Simulation summary

At the r²SCAN with HSE06's shift level, amorphous (In2O3)0.481(SnO2)0.37(GeO2)0.148 (remark: a learned potential made the glass) shows a refractive index at a wavelength of 633 nm of 2.088.